Simulation summary

## Sc4RhAgGa2 [R-3m]
DFT (r2SCAN) results
Sc 3d partial density of states at the Fermi level per eV per Sc atom: 0.62
Rh 4d partial density of states at the Fermi level per eV per Rh atom: 0.55
Ag 4d partial density of states at the Fermi level per eV per Ag atom: 0.098
Ga 4s partial density of states at the Fermi level per eV per Ga atom: 0.026
Ga 4p partial density of states at the Fermi level per eV per Ga atom: 0.41